First-principles data

Within vdW-DF2, V4SeS7 (space group R3m) is found to have a cell volume (hexagonal axes, 36 atoms) of 745.4 Å³.
Within OFR2, ZnS2 (space group Pa-3) is found to have a cell volume (12 atoms) of 206.5 Å³ and a volume per atom of 17.21 Å³.
Within r²SCAN, Na5InO4 (space group P2_12_12) is found to have a cell volume of 289.6 Å³ and a number of formula units Z of 2.
Within r2SCAN+U, Li3CrO3F (space group Pmmm) is found to have a cell volume (8 atoms) of 64.08 Å³.
Within PBEsol, In2Tl2Al3Sb7 (space group R3m) is found to have a cell volume (hexagonal axes) of 1379 Å³ and a number of formula units Z of 3.
Within r²SCAN, LaSiO (space group R-3m) is found to have a cell volume (hexagonal axes) of 364.2 Å³ and a number of formula units Z of 6.
U2Ir2Sn (space group P4/mbm) was studied in PBEsol, where its cell volume (10 atoms) equals 200.5 Å³.
Within r²SCAN, Ba2Ta5O9 (space group P4/mmm) is found to have a cell volume (16 atoms) of 212.3 Å³.